formula  space group  method  result
LaYZnGa  F-43m  r2SCAN meta-GGA  mean Bader effective charge QB of La 1.15 e; mean Bader effective charge QB of Y 1.48 e; mean Bader effective charge QB of Zn -1.06 e; mean Bader effective charge QB of Ga -1.57 e
C15H10N4O2  P-1  HSE06 hybrid DFT  calculated smallest direct band-gap energy Eg,dir 3.77 eV; calculated band gap with SOC 3.76 eV